Calculated properties

Compound	Symmetry	Case	Theory	Result
B2 rhodium aluminide	Pm-3m	electrons as charge carriers	HSE06+SOC	Seebeck coefficient at 900 K (doping 1e+18 per cm³) -9 μV/K; Seebeck coefficient at 900 K (doping 1e+19 per cm³) -9 μV/K; Seebeck coefficient at 900 K (doping 1e+20 per cm³) -9 μV/K; Seebeck coefficient at 900 K (doping 1e+21 per cm³) -11 μV/K
marcasite-type NiSb2 (110) grown on orthorhombic CaZrO3 (001)	-	-	r2SCAN+rVV10	shortest distance across 1.98 Å; interface dipole 1.42 eV